According to lab measurements, BaPtSi3 (I4mm, BaNiSn3 type) has a Sommerfeld coefficient of 5.7 mJ/(mol K²).
According to lab measurements, Nb3Ge (Pm-3n, A15) has a Sommerfeld coefficient of 34 mJ/(mol K²).